formula & space group & functional & remark & result \\
\hline
HoCCl$_6$ & P$\bar{1}$, No. 2 & r2SCAN+rVV10 & - & cell volume 1558 Å³; number of formula units Z 8 \\
SrPt$_4$Ag & F$\bar{4}$3m, No. 216 & HISS & - & cell volume (24 atoms) 440.5 Å³ \\
F40 In8 Li1 Mg6 Ru1 & P-1, triclinic & r²SCAN & - & unit-cell volume (Z = 1) 736.4 Å³ \\
In2PAs & Pca21 & PBE & - & unit cell volume 408.5 Å³; number of formula units Z 4 \\
Si$_3$P$_3$H & Pnma, No. 62 & r²SCAN & - & unit cell volume (Z = 4) 593.0 Å³ \\
Rh$_3$H$_8$ & Cmmm, No. 65 & r²SCAN & - & unit-cell volume 186.8 Å³; number of formula units Z 2 \\
HfSe$_3$ & P2$_1$/m, No. 11 & HSE06+D3(BJ) & - & unit-cell volume 178.3 Å³; number of atoms in the cell 8 \\
Cd$_2$HfO$_4$ & C2/m, No. 12 & PBEsol & - & unit cell volume 188.2 Å³; number of formula units Z 2; volume per atom 13.44 Å³ \\
Sc2Ti2O7 & C2/m & r²SCAN & - & unit cell volume 287.8 Å³; number of atoms in the cell 22 \\
galena (PbS) & Fm$\bar{3}$m, No. 225 & SevenNet-0 (machine-learned potential) & - & volume of the conventional unit cell (8 atoms) 217.1 Å³ \\
ThRuSe$_3$ & Pnma, No. 62 & r2SCAN+rVV10 & - & volume of the unit cell (Z = 4) 429.8 Å³ \\
BaCaPd$_4$P$_4$ & I4/mmm, No. 139 & PET-OMAD-S (machine-learned potential) & - & volume of the conventional unit cell 351.9 Å³; number of formula units Z 2 \\
NaSbF$_6$ & R$\bar{3}$, No. 148 & PBEsol & - & unit cell volume (hexagonal axes, 24 atoms) 387.0 Å³ \\
Cs2PbBr4 & C2/m & PBEsol & - & unit cell volume (Z = 2) 539.2 Å³; volume per atom 38.52 Å³ \\
AlBP$_2$ & Pmn2$_1$, No. 31 & PET-OMat-S (machine-learned potential) & - & unit-cell volume (8 atoms) 127.2 Å³ \\
FeTe & Fm$\bar{3}$m, No. 225 & r²SCAN & not the ground state & unit cell volume (Z = 4) 175.7 Å³ \\